DFT results

| compound | symmetry | functional | magnetic moment [Bohr magnetons per atom] |
|---|---|---|---|
| K1 N3 Si2 | #44 | r2SCAN+rVV10 | 0.00 |